Simulation summary

rVV10 predicts that Ti₂Mo₂S₅Se₃ in P3m1 has an electronic DOS in a window of about ±0.4 eV centered on the Fermi energy of 0.309 states/eV per atom, a polycrystalline shear modulus in the Voigt-Reuss-Hill approximation of 23.76 GPa, a Young's modulus (Voigt–Reuss–Hill average) of 61.36 GPa, a second-order elastic constant C11 of 154.5 GPa, a second-order elastic constant C12 of 52.23 GPa and a second-order elastic constant C13 of 12.97 GPa.

MACE-MPA-0 (machine-learned potential) gives Na3In2GaO6 in P-31m (-1% uniaxial strain along [0001]) a strain energy of 0.773 meV per atom and a σ_uniaxial (tensile > 0) of -2.012 GPa.

r2SCAN gives V₃Cr₃As₂ in R32 a molecular-field ordering temperature of 236 K, a Curie-Weiss temperature θ_CW of -492 K and a spin-wave bandwidth of 381 meV.

r²SCAN with HSE06 band edges predicts that Sr vacancy in BaSr2MgSi2O8 in P-3m1 (in the growth that favours it most) (remark: further charges may be stable) has an energy of formation for net charge -1 with the electron chemical potential at the VBM of 4.23 eV and an energy of formation for net charge -2 with the electron chemical potential at the VBM of 5.91 eV.